{"formula": "intermetallic BaMg2Sn2", "sg": "No. 129", "xc": "r2SCAN meta-GGA", "L* value": 75, "CIELAB a* (+ red, − green)": -3, "b* value": -7, "chroma C*": 8}
{"formula": "copper antimonide (Cu5Sb2)", "sg": "No. 72", "xc": "r2SCAN meta-GGA", "L* value": 82, "CIELAB a* (+ red, − green)": -2, "b* value": -3, "chroma C*": 3}
{"formula": "intermetallic Mg2In", "sg": "No. 59", "xc": "r2SCAN meta-GGA", "L* value": 93, "CIELAB a* (+ red, − green)": -1, "b* value": -1, "chroma C*": 1}
{"formula": "Sc2Rh5P2", "sg": "P4/mmm", "xc": "r2SCAN meta-GGA", "L* value": 80, "CIELAB a* (+ red, − green)": 5, "b* value": 1, "chroma C*": 5}
{"formula": "intermetallic Sr2Pd3InSn4", "sg": "No. 115", "xc": "r2SCAN meta-GGA", "L* value": 76, "CIELAB a* (+ red, − green)": 3, "b* value": 5, "chroma C*": 6}
{"formula": "La4P3Te", "sg": "No. 194", "xc": "r2SCAN+rVV10", "L* value": 64, "CIELAB a* (+ red, − green)": -2, "b* value": 2, "chroma C*": 2}
{"formula": "intermetallic AgAu14Bi", "sg": "No. 123", "xc": "r2SCAN meta-GGA", "L* value": 84, "CIELAB a* (+ red, − green)": 7, "b* value": 12, "chroma C*": 14}
{"formula": "intermetallic SrCa4Sn15", "sg": "No. 123", "xc": "r2SCAN meta-GGA", "L* value": 94, "CIELAB a* (+ red, − green)": -1, "b* value": 3, "chroma C*": 3}
{"formula": "intermetallic HfZrPd2", "sg": "No. 38", "xc": "r2SCAN meta-GGA", "L* value": 77, "CIELAB a* (+ red, − green)": 1, "b* value": 7, "chroma C*": 7}
{"formula": "titanium niobium telluride (TiNbTe4)", "sg": "No. 12", "xc": "r2SCAN+rVV10", "L* value": 65, "CIELAB a* (+ red, − green)": -2, "b* value": 0.00, "chroma C*": 2}
{"formula": "intermetallic Ca2Pt2Cd", "sg": "No. 71", "xc": "r2SCAN meta-GGA", "L* value": 73, "CIELAB a* (+ red, − green)": -3, "b* value": 3, "chroma C*": 4}
{"formula": "copper zirconium selenide (Cu3ZrSe4)", "sg": "No. 215", "xc": "r2SCAN meta-GGA", "L* value": 50, "CIELAB a* (+ red, − green)": 0.00, "b* value": -14, "chroma C*": 14}
{"formula": "uranium dodecaboride (UB12)", "sg": "No. 225", "xc": "r2SCAN meta-GGA", "L* value": 70, "b* value": -3, "chroma C*": 3}
{"formula": "Ca3LaZn4", "sg": "P4/mmm", "xc": "r2SCAN meta-GGA", "L* value": 81, "CIELAB a* (+ red, − green)": -3, "b* value": 1, "chroma C*": 3}
{"formula": "La2RhSi", "sg": "Amm2", "xc": "r2SCAN meta-GGA", "L* value": 78, "CIELAB a* (+ red, − green)": -1, "b* value": 4, "chroma C*": 4}
{"formula": "Y4Pd3Zn", "sg": "Pmm2", "xc": "r2SCAN meta-GGA", "L* value": 78, "CIELAB a* (+ red, − green)": -2, "b* value": 9, "chroma C*": 9}
{"formula": "niobium ruthenium aluminum silicide (Nb2Ru5AlSi2)", "sg": "No. 127", "xc": "r2SCAN meta-GGA", "L* value": 76, "CIELAB a* (+ red, − green)": 2, "b* value": -2, "chroma C*": 3}
{"formula": "strontium aluminum germanide (SrAl2Ge2)", "sg": "No. 164", "xc": "r2SCAN meta-GGA", "L* value": 73, "CIELAB a* (+ red, − green)": 1, "b* value": -6, "chroma C*": 6}
{"formula": "chromium aluminum boride (CrAlB4)", "sg": "No. 71", "xc": "r2SCAN meta-GGA", "L* value": 69, "CIELAB a* (+ red, − green)": 1, "b* value": -2, "chroma C*": 2}
{"formula": "intermetallic Zr3Rh2CuAl3", "sg": "No. 189", "xc": "r2SCAN meta-GGA", "L* value": 81, "CIELAB a* (+ red, − green)": -2, "b* value": 4, "chroma C*": 4}
{"formula": "intermetallic La2Ir4CuGa3", "sg": "No. 115", "xc": "r2SCAN meta-GGA", "L* value": 80, "CIELAB a* (+ red, − green)": -1, "b* value": 1, "chroma C*": 2}
{"formula": "intermetallic Sc3PdCu8", "sg": "No. 156", "xc": "r2SCAN meta-GGA", "L* value": 77, "CIELAB a* (+ red, − green)": 3, "b* value": 2, "chroma C*": 4}
{"formula": "intermetallic TiIrPdAl", "sg": "No. 119", "xc": "r2SCAN meta-GGA", "L* value": 76, "CIELAB a* (+ red, − green)": 1, "b* value": -2, "chroma C*": 2}
{"formula": "intermetallic TiW2Cr", "sg": "No. 216", "xc": "r2SCAN meta-GGA", "L* value": 80, "CIELAB a* (+ red, − green)": -1, "b* value": 2, "chroma C*": 2}
{"formula": "intermetallic HfZrPd4Zn2", "sg": "No. 123", "xc": "r2SCAN meta-GGA", "L* value": 65, "CIELAB a* (+ red, − green)": 3, "b* value": -3, "chroma C*": 4}
{"formula": "Ti2Pt2Ag", "sg": "P4/mbm", "xc": "r2SCAN meta-GGA", "L* value": 78, "CIELAB a* (+ red, − green)": -2, "b* value": 9, "chroma C*": 9}
{"formula": "YHfNi2As2", "sg": "P63/mmc", "xc": "r2SCAN meta-GGA", "L* value": 71, "CIELAB a* (+ red, − green)": 1, "b* value": 0.00, "chroma C*": 1}
{"formula": "intermetallic CuBi2", "sg": "No. 12", "xc": "r2SCAN+rVV10", "L* value": 86, "CIELAB a* (+ red, − green)": -1, "b* value": 0.00, "chroma C*": 1}
{"formula": "intermetallic BaAg10In2", "sg": "No. 69", "xc": "r2SCAN meta-GGA", "L* value": 91, "CIELAB a* (+ red, − green)": 0.00, "b* value": 4, "chroma C*": 4}
{"formula": "Ca3La3YS8", "sg": "R-3m", "xc": "r2SCAN+rVV10", "L* value": 39, "CIELAB a* (+ red, − green)": 5, "b* value": -7, "chroma C*": 9}
{"formula": "intermetallic Ca5Mg4", "sg": "No. 139", "xc": "r2SCAN meta-GGA", "L* value": 88, "CIELAB a* (+ red, − green)": 0.00, "b* value": 6, "chroma C*": 6}
{"formula": "NiSbP", "sg": "No. 198", "xc": "r2SCAN meta-GGA", "L* value": 83, "CIELAB a* (+ red, − green)": 1, "b* value": 0.00, "chroma C*": 1}